Simulation summary

In experiments on GeTe (R3m), the surface electron affinity is 4.2 eV (2e+20 carriers per cm³, from Al-Al2O3-GeTe junction, tunnelling). r2SCAN+rVV10 gives the (110) cubic GeTe surface (top layer a half layer of GeTe, then GeTe, from the bulk band edges) a surface electron affinity χ of 4.20 eV.
r2SCAN with HSE06 band edges gives zirconium-site boron in monoclinic ZrO₂ a N_unpaired (q = +2) of 1, a N_unpaired (q = +1) of 0.00, a N_unpaired (q = 0) of 1 and a N_unpaired (q = -1) of 0.00.
r2SCANh predicts that tetragonal Mn₃Ta₂O₈ (#88) has a theoretical bandgap of 3.38 eV.
r2SCAN predicts that orthorhombic Ca₃Ag₃Al₈ (#71) has a cell volume per atom of 20.2 A^3/atom.
r2SCAN gives orthorhombic SrCaSn₂O₆ (#31) (at 300 K) a heat-carrier mean free path (median) of 37 nm, a median velocity of the phonons responsible for heat conduction of 3.4 km/s and a median τ of heat-carrying phonons of 11 ps.
r2SCAN+U predicts that monoclinic Cs₇Fe₂O₈ (#14) has a saturation magnetic polarisation Js of 0.20 T.
r2SCAN+U gives BiFe2OsO8 (Cmmm) a maximum sphere-projected spin moment of 3.94 Bohr magnetons.
r2SCAN + SOC predicts that orthorhombic CoPS (#61) (remark: The undoped crystal's own electrons and holes change the coefficient by 10 μV/K or more up to 10¹⁸ per cm³ at 900 K, and the second set's often at heavier doping and lower temperature too. Those values hang on the gap, and on giving electrons and holes the same relaxation time. r2SCAN usually makes a gap too narrow. HSE06 gives these bands a gap of 1.88 eV) has a ratio of a-axis electrical conductivity to relaxation time at 600 K without doping of 5.7e-05 ×10¹⁸ per Ω m s, a ratio of a-axis electrical conductivity to relaxation time at 900 K without doping of 0.0058 ×10¹⁸ per Ω m s, a ratio of b-axis electrical conductivity to relaxation time at 600 K without doping of 0.00015 ×10¹⁸ per Ω m s, a ratio of b-axis electrical conductivity to relaxation time at 900 K without doping of 0.013 ×10¹⁸ per Ω m s, an intrinsic electrical conductivity in the c direction divided by the relaxation time at 600 K of 7.1e-05 ×10¹⁸ per Ω m s and an intrinsic electrical conductivity in the c direction divided by the relaxation time at 900 K of 0.0072 ×10¹⁸ per Ω m s.